First-principles data

We ran DFT-r2SCAN on Sr₂IrSiC₆ [P6̄m2] and found that its volumetric mass density is 5.24 g/cc, its energy above the convex hull of competing phases is -15 meV per atom, its cohesive energy of the solid is 6.44 eV/atom and its N(EF) is 0.32 per eV per atom.

We ran DFT-r2SCAN on VW4SiB2 [I4/mcm] and found that its volumetric mass density is 14.23 g/cc, its cohesive energy of the solid is 7.16 eV/atom and its N(EF) is 0.48 per eV per atom.

When Y₄OsBr₄ [C2/c] is calculated with DFT-r2SCAN, the volumetric mass density is 5.52 g/cc, the energy above the convex hull of competing phases is -55 meV per atom and the cohesive energy of the solid is 4.80 eV/atom.

When NaSn₂SbS₄ [Cm] is calculated with r2SCAN+rVV10, the volumetric mass density is 4.27 g/cc, the energy above the convex hull of competing phases is 35 meV per atom and the cohesive energy of the solid is 3.53 eV/atom.

We ran DFT-r2SCAN on NdScO3 [Cmcm] and found that its volumetric mass density is 6.19 g/cc. Measurements on NdScO3 (perovskite, Pnma) find a density of 6.122 g/cm³ (from unit-cell volume).

When KN3 [C2/m] is calculated with DFT-r2SCAN, the volumetric mass density is 2.02 g/cc and the cohesive energy of the solid is 3.97 eV/atom. When KN3 (body-centred tetragonal, I4/mcm) is measured, the density is 2.04 g/cm³.

We ran DFT-r2SCAN on NaTiVO4 [P21/m] and found that its volumetric mass density is 3.64 g/cc and its cohesive energy of the solid is 5.91 eV/atom.

When Ca₃CuO₂F₄ [P4/mmm] is calculated with DFT-r2SCAN, the volumetric mass density is 3.82 g/cc, the energy above the convex hull of competing phases is 8 meV per atom and the cohesive energy of the solid is 5.28 eV/atom.

We ran DFT-r2SCAN on Li₂MgGe [Fm3̄m] and found that its volumetric mass density is 2.94 g/cc, its energy above the convex hull of competing phases is 86 meV per atom, its cohesive energy of the solid is 2.48 eV/atom and its N(EF) is 0.17 per eV per atom.

We ran DFT-r2SCAN on fcc Pt (no spin) and found that its volumetric mass density is 21.19 g/cc and its cohesive energy of the solid is 5.68 eV/atom. Experimentally, Pt (Fm-3m) has a density of 21.37 g/cm³ (298 K). Experimentally, Pt (fcc, Fm-3m) has a cohesive energy of 564 kJ/mol (0 K).

We ran DFT-r2SCAN on VCuAl [Imma] and found that its volumetric mass density is 5.96 g/cc, its cohesive energy of the solid is 4.20 eV/atom and its N(EF) is 0.64 per eV per atom.

We ran HSE06+D3 on KCuZrTe3 [Cmcm] and found that its volumetric mass density is 5.94 g/cc.